Calculated properties

evGW0@r²SCAN gives orthorhombic In3Al2P3Sb2 [Imm2] (uniaxial [100] strain of +0.5%) a theoretical smallest direct gap of 1.213 eV. r²SCAN gives the (110) surface of TmBe13 [Fm-3c] (ending in half a plane of TmBe over Be) a mean tensile surface stress (τ11 + τ22)/2 of 1.3 N/m. r²SCAN+rVV10 gives tetragonal Rb2PbI2Br2 [I4/mmm] a theoretical lowest direct bandgap of 2.35 eV and a theoretical band gap with SOC of 1.49 eV. r²SCAN predicts that tetragonal LaZn2Al2 [P4/nmm] has a D(EF) of 0.30 per eV per atom. r²SCAN+rVV10 shifted to the HSE06 gap gives monoclinic Rb2CeAg2Te4 [C2/m] a theoretical absorption onset energy minus bandgap of 0.34 eV, an E_onset (direct absorption, α = 10/μm) of 1.60 eV, a 589 nm absorption coefficient due to k-conserving transitions of 27 per μm and an ideal solar cell efficiency for a 0.5 μm thick absorber with direct absorption only of 16.1 %. r²SCAN gives monoclinic La8Ga2Al [C2/m] a La 5d contribution to N(EF) in states per eV per La atom of 0.80, a La 4f contribution to N(EF) in states per eV per La atom of 0.094, a Ga 4s contribution to N(EF) in states per eV per Ga atom of 0.016, a Ga 4p contribution to N(EF) in states per eV per Ga atom of 0.24 and an Al 3p contribution to N(EF) in states per eV per Al atom of 0.27. GGA-PBEsol predicts that tetragonal Ti2Cr2N3 [I4/mmm] has an enthalpy of formation of -1.25 eV/atom. MACE-MPA-0 (machine-learned potential) predicts that tetragonal TiTaGe [I4/mmm] has a lowest optical phonon frequency at Γ (imaginary shown as negative) of 108.5 cm-1. r²SCAN predicts that orthorhombic FePd4Au [Pmmm] (90° spiral magnetic order) has a maximum local spin moment of 3.544 μ_B and a total energy with respect to the ferromagnetically initialised state of 79.90 meV per Fe atom. HSE12s predicts that tetragonal LaRu2Si2N [I4/mmm] (uniaxial [110] strain of -1.5%) has an electronic density of states near the Fermi level (within about 0.2 eV) of 0.152 states/eV per atom, a strain energy per atom of 2.530 meV per atom and a uniaxial stress σ (positive in tension) of -3.413 GPa. r²SCAN predicts that orthorhombic CuPS [Pnma] has an elastic modulus c11 of 200 GPa, an elastic modulus c12 of 36.7 GPa, an elastic modulus c13 of 66.2 GPa, an elastic modulus c22 of 128 GPa, an elastic modulus c23 of 68.9 GPa and an elastic modulus c33 of 135 GPa. HSE predicts that tetragonal V2ZnCu [P4mm] (remark: doubtful: it includes the strain energy of another functional's geometry) has an enthalpy of formation of 0.10 eV/atom.